DFT results

compound & symmetry & functional & result \\
\hline
Sc7Si2Te2 & Imm2 & r²SCAN+rVV10 & unit cell volume (Z = 2) 483.3 Å³ \\
IrAs3 & Im-3 & r2SCAN & unit cell volume (Z = 8) 617.3 Å³ \\
Ce3BiTe2 & P-3m1 & r²SCAN+rVV10 & unit cell volume 202.6 Å³; number of formula units Z 1; volume per atom 33.77 Å³ \\
ZrNiBi & F-43m & r²SCAN+rVV10 & unit cell volume 240.2 Å³; number of atoms in the cell 12 \\
Al1 Au3 Mg4 & R-3m, rhombohedral & MS-PBEl & unit cell volume (hexagonal axes) 429.9 Å³; number of atoms in the cell 24; volume per atom 17.91 Å³ \\
Na2Ca3Sb4 & P21/c & r²SCAN+rVV10 & unit cell volume (Z = 2) 520.2 Å³; volume per atom 28.90 Å³ \\
Hg2 S1 Se1 & P3m1, trigonal & PET-MAD-S 1.6 (machine-learned potential) & unit cell volume 111.8 Å³; number of formula units Z 1; volume per atom 27.95 Å³ \\
Hg1 I2 O2 Pb2 & C2/m, monoclinic & r²SCAN+rVV10 & unit cell volume (Z = 2) 358.5 Å³ \\